Simulation summary

## cubic Mn₄BaCl₁₂ (space group Im3̄)
r2SCAN+U+rVV10 results
volume of the unit cell (Z = 2): 816.3 Å³

## monoclinic Sn₅Ge₄Pb₃ (space group Cm)
PET-OMat-S (machine-learned potential) results
conventional cell volume (24 atoms): 812.7 Å³
volume per atom: 33.86 Å³